Simulation summary

[PBE] Eu2Pt2SiP [P-6m2]: unit cell volume (6 atoms) = 128.7 Å³
[PBEsol] quartz (silica) [#154]: cell volume (Z = 3) = 116.1 Å³
[MS-PBEl] TaW [Cmmm]: volume of the conventional unit cell (4 atoms) = 66.30 Å³, volume per atom = 16.57 Å³
[HISS+SOC] ScNbGe [#129]: cell volume (Z = 2) = 112.8 Å³, volume per atom = 18.80 Å³
[PBE+U] Ni2Bi3O7 [Cmc21]: cell volume V (Z = 4) = 659.0 Å³
[LDA] Hg2PI2 [#2]: unit cell volume = 302.5 Å³, number of atoms in the cell = 10, volume per atom = 30.25 Å³
[rev-vdW-DF2] SnSiWO6 [#146]: unit cell volume (hexagonal axes) = 353.5 Å³, number of atoms in the cell = 27, volume per atom = 13.09 Å³
[r²SCAN] ZrGeO4 [Cmmm]: volume of the conventional unit cell = 133.8 Å³, number of atoms in the cell = 12, volume per atom = 11.15 Å³
[rSCAN] B1 magnesium selenide: unit-cell volume = 162.7 Å³, number of atoms in the cell = 8, volume per atom = 20.34 Å³
[PBEsol] AuGaSeTe [#160]: unit cell volume (hexagonal axes, Z = 3) = 327.7 Å³
[r2SCAN+rVV10] Si3As4 [I-42m]: cell volume V = 301.7 Å³, number of formula units Z = 2
[r²SCAN] aluminum phosphate [#62]: volume of the unit cell (24 atoms) = 421.2 Å³, volume per atom = 17.55 Å³